Computed values

Ra2ZnSeO6 in Fm-3m, No. 225 by r2SCAN => unit cell volume (40 atoms) 537.3 Å³, volume per atom 13.43 Å³
Rb2MnCl4 in I4/mmm by HSE06 => unit cell volume 420.8 Å³, number of atoms in the cell 14, volume per atom 30.06 Å³
Hf2AlC in R-3m, No. 166 by SCAN+rVV10 => unit cell volume (hexagonal axes) 194.5 Å³, number of atoms in the cell 12
Fe3SiO in Cmcm, No. 63 by PBEsol => unit cell volume 203.5 Å³, number of formula units Z 4
Lu2TeH4 in R-3m by r2SCAN => unit cell volume (hexagonal axes) 267.8 Å³, number of formula units Z 3, volume per atom 12.75 Å³
rock salt titanium(III) nitride by r2SCAN => unit cell volume 75.84 Å³, number of formula units Z 4, volume per atom 9.480 Å³
BaSrAl2Si2N6 in Pmc21 by HSE06 => unit cell volume (24 atoms) 297.8 Å³
K4CdAs2 in R-3m, No. 166 by r2SCAN+rVV10 => unit cell volume (hexagonal axes, 21 atoms) 789.4 Å³
L12-ordered Au3Cu by PET-OMAD-S (machine-learned potential) => unit cell volume (4 atoms) 62.53 Å³, volume per atom 15.63 Å³
MgIn6Br8 in R-3 by r2SCAN+rVV10 => unit cell volume (hexagonal axes) 1479 Å³, number of formula units Z 3
xenotime YPO4 in I41/amd by PBEsol => unit cell volume 284.6 Å³, number of atoms in the cell 24
Th4Al3 in I-43d by r2SCAN+rVV10 => unit cell volume 782.9 Å³, number of formula units Z 4
Li2Be3Si in P-3 by r2SCAN => unit cell volume 450.7 Å³, number of formula units Z 6
TiSnS2Se2 in P2/m, No. 10 by PBE+D3(BJ) => unit cell volume (6 atoms) 131.1 Å³, volume per atom 21.85 Å³
CoCuAg2 in Fm-3m, No. 225 by PET-OMat-S (machine-learned potential) => unit cell volume (Z = 4) 235.7 Å³
Tm3CuO6 in P-1, No. 2 by r2SCAN => unit cell volume (Z = 1) 122.2 Å³, volume per atom 12.22 Å³
La2SeH4 in R-3m by PBEsol => unit cell volume (hexagonal axes, 21 atoms) 309.5 Å³
MoPt2Au2 in P-3m1 by EAM (force field) => unit cell volume (5 atoms) 80.09 Å³
Nb2V4O13 in Cm, No. 8 by r2SCAN => unit cell volume (Z = 2) 467.8 Å³
HfNi6Ge4Si2 in P6/mmm, No. 191 by PBE => unit cell volume (13 atoms) 170.4 Å³, volume per atom 13.11 Å³
BiNbO4 (bismuth orthoniobate) in P2/c, No. 13 by r2SCAN => unit cell volume 158.6 Å³, number of atoms in the cell 12
SnPb3Ge8 in Cm, No. 8 by MACE-MPA-0 (machine-learned potential) => unit cell volume (Z = 2) 679.7 Å³
UCo5 in R-3m, No. 166 by r2SCAN => unit cell volume (hexagonal axes, 54 atoms) 709.0 Å³
WPd2Pt3 in P2/m, No. 10 by r2SCAN => unit cell volume 90.78 Å³, number of atoms in the cell 6
Zn2AlBiO6 in R3 by SevenNet-l3i5 (machine-learned potential) => unit cell volume (hexagonal axes, Z = 3) 334.6 Å³, volume per atom 11.15 Å³
HfGa2F8 in C2/m by PET-MAD-S 1.6 (machine-learned potential) => unit cell volume (22 atoms) 306.5 Å³, volume per atom 13.93 Å³
La8Pb5Ge in I-4 by r2SCAN => unit cell volume (Z = 2) 954.0 Å³
diamond-cubic Ge in Fd-3m by PET-OMAD-S (machine-learned potential) => unit cell volume 182.4 Å³, number of atoms in the cell 8
C7H7N3OS in P-1, No. 2 by r2SCAN+rVV10 => unit cell volume 381.9 Å³, number of atoms in the cell 38
Zn6SeS2Te3 in P31m, No. 157 by PBEsol => unit cell volume 287.6 Å³, number of atoms in the cell 12
FrCuNpSe3 in Cmcm by r2SCAN+rVV10 => unit cell volume (24 atoms) 708.2 Å³
MgWPd6 in P4/mmm, No. 123 by r2SCAN => unit cell volume (8 atoms) 119.4 Å³, volume per atom 14.92 Å³